Computed values

Calculations on CrIrSe4 in P2/m with r²SCAN yield a cell volume V (Z = 1) of 116.8 Å³ and a volume per atom of 19.46 Å³.
With SevenNet-l3i5 (machine-learned potential), we obtain for HgPbSeTe in #8 a cell volume V (16 atoms) of 549.2 Å³.
Calculations on TiPb2O6 in #13 with r²SCAN+rVV10 yield a cell volume V of 441.7 Å³, a number of atoms in the cell of 36 and a volume per atom of 12.27 Å³.
With HSE06, we obtain for HfNbInC in P-3m1 a cell volume V (8 atoms) of 132.8 Å³.
With MACE-MPA-0 (machine-learned potential), we obtain for B20 CoGe in P213 a cell volume V (Z = 4) of 99.12 Å³ and a volume per atom of 12.39 Å³.
With MACE-MPA-0 (machine-learned potential), we obtain for Hf5Te4 in #87 a cell volume V of 443.4 Å³, a number of formula units Z of 2 and a volume per atom of 24.63 Å³.
With r²SCAN+rVV10, we obtain for SrBi in C2/m a cell volume V of 292.4 Å³ and a number of atoms in the cell of 8.
Calculations on PbBi in Fm-3m with PBEsol yield a cell volume V of 263.3 Å³ and a number of atoms in the cell of 8.